Computed values

With PBE, we obtain for the AlPt6Ni2(0001) surface (space group P-31m) a surface energy of 1.0 J/m².
Calculations on the NiCaGe3(101) surface (space group I4mm) (spin-restricted) with r2SCAN+rVV10 yield a surface energy of 1.1 J/m².
With r2SCAN, we obtain for the Ta3CAs(130) surface (space group Cmcm) a surface energy of 1.4 J/m².
With PBE, we obtain for the (11-20) surface of CsRbH2 (space group R-3m) (8.8 Å film) a surface energy of 0.2 J/m².
Calculations on the cubic dititanium carbide(001) surface (4.3-Å-thick slab) with r2SCAN (remark: doubtful: it includes the strain energy of another functional's geometry) yield a surface energy of 2.0 J/m².
With r2SCAN, we obtain for the O3-lithium cobalt oxide(0001) surface (spin-restricted) a surface energy of 1.2 J/m².
Calculations on the chalcopyrite copper aluminum ditelluride(100) surface (another cut of the same face) with r2SCAN+rVV10 yield a surface energy of 0.9 J/m².
With r2SCAN+rVV10, we obtain for the Ir2CsSb2(001) surface (space group I4/mmm) (another cut of the same face) a surface energy of 0.6 J/m².